DFT results

r2SCAN run on Rb2Hg3Se2S2 [Pbcn] finished: magnetization M = 0.0 μ_B/atom
r2SCAN+U run on FeAg3O4 [I-42m] finished: magnetization M = 0.4 μ_B/atom
rev-vdW-DF2 run on PtYAs [P63/mmc] finished: magnetization M = 0.0 μ_B/atom
r2SCAN+D4 run on Te2SeO7 [Pmn21] finished: magnetization M = 0.0 μ_B/atom
r2SCAN+U+rVV10 run on V2I3Br [C2/m] finished: magnetization M = 0.0 μ_B/atom
rev-vdW-DF2+SOC run on θ-manganese mononitride finished: magnetization M = 0.0 μ_B/atom
r2SCAN+rVV10 run on Np2LiRbSe4 [Cmcm] finished: magnetization M = 0.0 μ_B/atom
r2SCAN run on Au3Zr5 [P63/mcm] finished: magnetization M = 0.2 μ_B/atom
r2SCAN run on Ni12Fe3Nb [Im-3m] finished: magnetization M = 1.0 μ_B/atom
r2SCAN run on Ga3Sc2 [Cmcm] finished: magnetization M = 0.1 μ_B/atom
PBEsol run on Co2Cr [Immm] finished: magnetization M = 0.3 μ_B/atom
r2SCAN run on Zr2MgSc3 [P4/mmm] finished: magnetization M = 0.0 μ_B/atom
r2SCAN+rVV10 run on Cd3HgSe4 [P63mc] finished: magnetization M = 0.0 μ_B/atom
r2SCANh run on Zn16SnGe8Si7N32 [P1] finished: magnetization M = 0.0 μ_B/atom
r2SCAN run on Nb4Cr5MnFe2 [Amm2] finished: magnetization M = 0.2 μ_B/atom
r2SCAN run on V2NbAg2S6 [P-1] finished: magnetization M = 0.0 μ_B/atom
r2SCAN run on Ti2NiAl [I4/mmm] finished: magnetization M = 0.0 μ_B/atom
r2SCAN run on NiCuS2 [P-4m2] finished: magnetization M = 0.0 μ_B/atom
HSE06+D3 run on Au2Zr [I4/mmm] (remark: in its own antiferromagnetic order) finished: magnetization M = 0.0 μ_B/atom
r2SCANh run on FeIn2BiO6 [R3] (remark: not the ground state) finished: magnetization M = 0.5 μ_B/atom
r2SCAN+rVV10 run on Na2CeYTe4 [P2/m] finished: magnetization M = 0.0 μ_B/atom
r2SCAN run on TiNi6Al [P4/mmm] finished: magnetization M = 0.1 μ_B/atom
HSE06 run on Ni4MnSc [F-43m] finished: magnetization M = 1.0 μ_B/atom
LDA+U run on NbVO4 [Cmm2], spins parallel (remark: doubtful: the cell isn't fully relaxed) finished: magnetization M = 0.3 μ_B/atom
r2SCAN run on AgCo3Sc4 [P4/mmm] finished: magnetization M = 0.0 μ_B/atom
r2SCAN+D3 run on TaHgSr2O6 [P-1] (remark: the magnetic order is undecided) finished: magnetization M = 0.1 μ_B/atom
HSE06 run on MnAu2Zn, (110) film, about 9 Å thick, with Ag for the outermost Au finished: magnetization M = 1.2 μ_B/atom
r2SCAN+U run on ZnNi4O5 [Immm] finished: magnetization M = 0.0 μ_B/atom
r2SCAN run on SnHf2O6 [P42/mnm] finished: magnetization M = 0.0 μ_B/atom
r2SCAN run on Ca2CuAlSe4 [I-42m] finished: magnetization M = 0.0 μ_B/atom
r2SCAN+U run on Ag2Zn2Mo3O12 [P1] finished: magnetization M = 0.0 μ_B/atom
r2SCAN run on NiY5Se4 [I4/m] finished: magnetization M = 0.1 μ_B/atom